Calculated properties

crystal; symmetry; method; result
ScRu2Si2; Pbcm; DFT (r2SCAN); "number of electrons in occupied 3d states per Sc atom 1.9; normalized first moment of the occupied Sc 3d projected density of states about E_F -2.53 eV; number of electrons in occupied 4d states per Ru atom 7.5; normalized first moment of the occupied Ru 4d projected density of states about E_F -3.00 eV; number of electrons in occupied 3p states per Si atom 2.8; normalized first moment of the occupied Si 3p projected density of states about E_F -4.15 eV"
LaCe2YS4; P2/m; DFT (r2SCAN); "number of electrons in occupied 5d states per La atom 2.2; number of electrons in occupied 4f states per La atom 0.2; normalized first moment of the occupied La 4f projected density of states about E_F -2.57 eV; number of electrons in occupied 5d states per Ce atom 2.1; number of electrons in occupied 4f states per Ce atom 1.3; normalized first moment of the occupied Ce 4f projected density of states about E_F -0.54 eV"